Simulation summary

1. C4H4O2 (space group P2_1), at 2 GPa: PBEsol+D3(BJ) (remark: doubtful) hole mass (harmonic mean over directions) 2.634 m_e
2. Mg-Zr-Au compound MgZrAu (space group P6_3/mmc): DFT (r2SCAN) reflectance (450 nm) 52 %, reflectance (550 nm) 51 %, reflectance (633 nm) 52 %, reflectance (650 nm) 52 %
3. Ru-Fe-Ga compound Ru2FeGa (space group Fm-3m): DFT (r2SCAN) volume 13.2 Å³ per atom
4. Zn3MgS2Se2 (space group R3m): MACE-MPA-0 (machine-learned potential) formation energy -0.90 eV per atom